First-principles data

[G0W0 with spin-orbit coupling] ZnCd4S5 (I-4): calculated E_gap = 2.47 eV
[r²SCAN] Ca3As2F (C2/c): electron effective mass me* at 11° to [101] = 0.56 m₀, electron effective mass along a direction 26° from [100] = 2.1 m₀
[r²SCAN+rVV10] ZrAg2Cl6 (R-3): convex hull distance ΔE_hull = 0.0 meV/atom, E_coh = 3.75 eV per atom, mass density = 3.97 g/cm3
[MACE-MPA-0 (machine-learned potential)] Ni2PtGe4 (R-3m): volume = 15.8 Å³/atom
[HSE] Ca2InN2 (C2/m): calculated E_gap = 0.00 eV
[r²SCAN] YZr4N4 (C2/m), (31-2) surface: Ead (intact H2, r2SCAN) = -0.16 eV
[r²SCAN+SOC] Mn2FeSe4 (C2/m): magnetocrystalline anisotropy constant = 0.30 MJ/m³, magneto-crystalline anisotropy energy E_MCA = 0.087 meV per magnetic atom, μ₀H_K = 2.3 T, magnetic hardness parameter κ = 1.84, theoretical maximum energy product = 22 kJ/m³, spin contribution to the magnetization = 0.33 T
[HSE] Rb2KSbS4 (I-42m): calculated E_gap = 3.37 eV
[r²SCAN] GaMn3V4 (Pmmm): number of 3d electrons per vanadium atom in filled states = 3.9, V 3d-band center vs. EF (occupied states) = -1.80 eV, number of 3d electrons per manganese atom in filled states = 5.8, Mn 3d-band center vs. EF (occupied states) = -2.44 eV, number of 4s electrons per gallium atom in filled states = 1.2, Ga 4s-band center vs. EF (occupied states) = -7.18 eV
[r²SCAN+rVV10] Pr2Co2I (P63/mmc): ε2^inter(3 eV) = 11, ε2^inter(5 eV) = 6.4
[r²SCAN+rVV10] P-4m2 Si3Ge(110) [diamond structure (100)] on Fm-3m SrO(100): W_sep = 1.20 J/m2, closest atomic contact across the interface = 1.69 Å, interface dipole = 3.16 eV
[r²SCAN+rVV10] fcc Cu(100) with a cubic Mo3Ga(100) overlayer: W_sep = 3.90 J/m2, closest atomic contact across the interface = 2.43 Å, contact potential difference (CPD) = 0.0960 eV
[r²SCAN] Ru2WTa3 (Imma): plasma frequency ωp = 3.42 eV, vF,rms = 3.50 ×10⁵ m/s, electrical resistivity times electron MFP = 17.2 ×10⁻¹⁶ Ω m², plasma frequency along the direction where it is lowest = 2.85 eV, Drude plasma energy (maximum over directions) = 3.92 eV, figure of merit ρλ along the optimal transport axis = 12.5 ×10⁻¹⁶ Ω m²
[PET-OMat-S (machine-learned potential)] AuSn2Bi (P4/mmm): minimum optical phonon frequency ω_min at the Γ point (imaginary modes negative) = 20.50 cm^-1
[GGA-PBEsol] Fe3Co3Pt2 (P21/m), 2 + 2 superlattice: mass density = 12.70 g/cm3, average nearest-neighbor distance ⟨dNN⟩ = 2.519 Å, lattice parameter a = 4.475 Å, cell parameter along the b axis = 5.140 Å, unit cell dimension c = 8.351 Å, β angle of the conventional unit cell = 90.43 deg
[r²SCAN] Zr2Hf3YN6 (C2/m): number of 4d electrons per yttrium atom in filled states = 1.7, Y 4d-band center vs. EF (occupied states) = -4.45 eV, number of 5d electrons per hafnium atom in filled states = 2.2, Hf 5d-band center vs. EF (occupied states) = -4.90 eV, number of 4d electrons per zirconium atom in filled states = 2.6, Zr 4d-band center vs. EF (occupied states) = -3.80 eV